First-principles data

SnSi$_{11}$ in C222, orthorhombic by r2SCAN meta-GGA => unit cell volume (24 atoms) 391.3 Å³, volume per atom 16.30 Å³
BaSrSb in P4/nmm, tetragonal by SOGGA => unit cell volume 230.0 Å³, number of formula units Z 2
HfZr2S2Te4 in Cm by r2SCAN+D3(BJ) => unit cell volume 513.0 Å³, number of formula units Z 2
PbCaZr$_2$O$_6$ in P4/mmm, tetragonal by DFT-LDA => unit cell volume 136.3 Å³, number of atoms in the cell 10, volume per atom 13.63 Å³